Simulation summary

| formula | functional | result |
|---|---|---|
| cubic ScPd₃(111)/cubic ScAl₃(111) stack | r2SCAN+rVV10 | work per unit area to separate the interface into two free surfaces 3.70 J/m^2; closest atomic contact across the interface 2.66 Å; contact potential difference Φ(ScPd₃) − Φ(ScAl₃) 0.10 eV |
| cubic ScNi₂(110)/cubic ZrRh₃(110) stack | r2SCAN+rVV10 | work per unit area to separate the interface into two free surfaces 5.01 J/m^2; closest atomic contact across the interface 2.41 Å; contact potential difference Φ(ScNi₂) − Φ(ZrRh₃) -0.212 eV |